NaMn(SCN)₃·3H₂O [#147] by r2SCAN+rVV10 shifted to the HSE06 gap => ordinary-ray index of refraction at a wavelength of 589 nm 1.93, refractive index for 589 nm light polarised parallel to the c-axis 1.72
2H-TaSe2 [P63/mmc] by r2SCAN+rVV10 shifted to the HSE06 gap => ordinary-ray index of refraction at a wavelength of 589 nm 2.94, refractive index for 589 nm light polarised parallel to the c-axis 2.57
BaAsS₂ [#5] by r2SCAN+rVV10 shifted to the HSE06 gap => n_b(589 nm) 2.60, refractive index at 589 nm approximately along c* 2.66, 589 nm refractive index along an indicatrix axis inclined at 3° to a 2.96
C₁₁H₁₅CrN₂O₁₀ [#15] by r2SCAN+rVV10 shifted to the HSE06 gap => refractive index at 589 nm approximately along c* 1.52, 589 nm refractive index along an indicatrix axis inclined at 8° to a 1.70, n_b(589 nm) 2.00
CsRbHfO₃ [#15] by r2SCAN shifted to the HSE06 gap => a-axis refractive index at 589 nm 1.75, n(589 nm, E ⊥ ab) 1.80, n_b(589 nm) 1.81
As₂P [#1] by r2SCAN shifted to the HSE06 gap => index of refraction at 44° to the b-axis for a wavelength of 589 nm 4.11, n at 589 nm along the indicatrix axis 25° from the crystallographic c axis 4.25, 589 nm refractive index along an indicatrix axis inclined at 7° to a 5.18
TaSbO₄ [#33] by r2SCAN shifted to the HSE06 gap => a-axis refractive index at 589 nm 2.37, n_b(589 nm) 2.27, refractive index for 589 nm light polarised parallel to the c-axis 2.31 [observed: refractive index = 2.37 (stibiotantalite, at 589 nm, least principal value), refractive index = 2.39 (stibiotantalite, single crystal, at 589 nm, least principal value)]
RbCuHF₆ [#1] by r2SCAN shifted to the HSE06 gap => n at 589 nm along the indicatrix axis 26° from the crystallographic c axis 1.59, index of refraction at 52° to the b-axis for a wavelength of 589 nm 1.76, 589 nm refractive index along an indicatrix axis inclined at 42° to a 1.80